[HSE06] KLi2LaI6 in R3: cell volume per atom = 39.6 Å³/atom